{"compound": "InAl2As3", "space_group": "P3m1", "method": "PBE+D4", "unit-cell volume [Å³]": 148.1, "number of atoms in the cell": 6, "volume per atom [Å³]": 24.68}
{"compound": "ordered Mg1.5Cd0.5SnS3", "space_group": "P4mm, no. 99", "method": "r²SCAN+rVV10", "unit-cell volume [Å³]": 295.3, "number of atoms in the cell": 12}
{"compound": "TaV2W3", "space_group": "Amm2, no. 38", "method": "PET-OMAD-S (machine-learned potential)", "unit-cell volume [Å³]": 181.8, "number of formula units Z": 2}
{"compound": "MoTiSi2", "space_group": "R-3m", "method": "PBE", "unit-cell volume (hexagonal axes) [Å³]": 192.0, "number of atoms in the cell": 12}
{"compound": "ZrSSe", "space_group": "P-3m1, no. 164", "method": "LDA", "unit-cell volume [Å³]": 133.9, "number of atoms in the cell": 6}
{"compound": "hercynite (FeAl2O4)", "method": "HSE06+D3", "remark": "D3 may have made this false", "unit-cell volume (Z = 8) [Å³]": 527.0}
{"compound": "Fr2ScTe3", "space_group": "Cmcm, no. 63", "method": "r²SCAN+rVV10", "unit-cell volume [Å³]": 1065, "number of atoms in the cell": 24}
{"compound": "ordered AlP0.5As0.5", "space_group": "P3m1, no. 156", "method": "RPBE", "unit-cell volume (12 atoms) [Å³]": 271.2}
{"compound": "InAl3NSb3", "space_group": "R3m, no. 160", "method": "r²SCAN", "unit-cell volume (hexagonal axes, Z = 3) [Å³]": 617.8}
{"compound": "Fe2Ni", "space_group": "P-3m1, no. 164", "method": "EAM (force field)", "unit-cell volume [Å³]": 34.28, "number of formula units Z": 1, "volume per atom [Å³]": 11.43}
{"compound": "ordered Ga0.5Al0.5Sb0.75As0.25", "space_group": "R3m, no. 160", "method": "PBEsol", "unit-cell volume (hexagonal axes) [Å³]": 659.9, "number of atoms in the cell": 24}
{"compound": "CuGaS2", "space_group": "P4/mmm, no. 123", "method": "r²SCAN", "unit-cell volume [Å³]": 62.69, "number of atoms in the cell": 4, "volume per atom [Å³]": 15.67}
{"compound": "BaCaTi2O6", "space_group": "Fm-3m", "method": "LDA", "unit-cell volume [Å³]": 470.5, "number of formula units Z": 4}
{"compound": "Y2Zn3P4", "space_group": "P63/mmc", "method": "r²SCAN", "unit-cell volume [Å³]": 361.8, "number of formula units Z": 2, "volume per atom [Å³]": 20.10}
{"compound": "YZrF7", "space_group": "P42nm, no. 102", "method": "r²SCAN", "unit-cell volume [Å³]": 278.6, "number of atoms in the cell": 18}
{"compound": "Zr2MoTe6", "space_group": "C2/m, no. 12", "method": "rev-vdW-DF2", "unit-cell volume [Å³]": 499.1, "number of formula units Z": 2, "volume per atom [Å³]": 27.73}
{"compound": "ZrIrSi", "space_group": "Pnma", "method": "r²SCAN", "unit-cell volume (Z = 4) [Å³]": 192.4, "volume per atom [Å³]": 16.03}
{"compound": "As2Sb2S3Te3", "space_group": "P-1, no. 2", "method": "r²SCAN+D3(BJ)", "unit-cell volume [Å³]": 266.0, "number of formula units Z": 1}
{"compound": "HoNi2Al5", "space_group": "Immm, no. 71", "method": "revTPSS", "unit-cell volume (Z = 2) [Å³]": 254.1}
{"compound": "LaNbO4", "space_group": "Cmmm, no. 65", "method": "SevenNet-0 (machine-learned potential)", "unit-cell volume (12 atoms) [Å³]": 183.6}
{"compound": "ordered Cs0.5Li0.5TaO3", "space_group": "Pmm2, no. 25", "method": "PBEsol", "unit-cell volume [Å³]": 177.9, "number of atoms in the cell": 10}
{"compound": "Fe23C6", "space_group": "Fm-3m", "method": "r²SCAN", "unit-cell volume (Z = 4) [Å³]": 1165}
{"compound": "Al2NBr", "space_group": "P-6m2", "method": "r²SCAN+rVV10", "unit-cell volume (8 atoms) [Å³]": 158.3}
{"compound": "Pb2SiGe3", "space_group": "Cm, no. 8", "method": "PET-OMat-S (machine-learned potential)", "unit-cell volume [Å³]": 351.5, "number of formula units Z": 2}
{"compound": "SnGe2Pb2", "space_group": "Imm2", "method": "r²SCAN", "unit-cell volume (20 atoms) [Å³]": 650.7, "volume per atom [Å³]": 32.53}
{"compound": "IrCoGeSi", "space_group": "P21, no. 4", "method": "r²SCAN", "unit-cell volume (Z = 2) [Å³]": 103.2}
{"compound": "Cs2KRbTe6", "space_group": "Cm, no. 8", "method": "r²SCAN", "unit-cell volume [Å³]": 874.4, "number of formula units Z": 2}
{"compound": "Ca4Co4BC3", "space_group": "I4mm", "method": "SevenNet-0 (machine-learned potential)", "unit-cell volume (Z = 2) [Å³]": 405.3, "volume per atom [Å³]": 16.89}
{"compound": "ordered MoS0.25Se1.75", "space_group": "P3m1, no. 156", "method": "rev-vdW-DF2", "unit-cell volume [Å³]": 241.7, "number of atoms in the cell": 12}
{"compound": "CaLa2Zn6", "space_group": "P6/mmm, no. 191", "method": "PBEsol", "unit-cell volume [Å³]": 193.4, "number of atoms in the cell": 9, "volume per atom [Å³]": 21.49}
{"compound": "AlB2-type YB2", "space_group": "P6/mmm", "method": "PBE", "unit-cell volume [Å³]": 36.25, "number of atoms in the cell": 3}
{"compound": "Sc6TiSe8", "space_group": "Fm-3m, no. 225", "method": "r²SCAN", "unit-cell volume [Å³]": 1274, "number of atoms in the cell": 60, "volume per atom [Å³]": 21.23}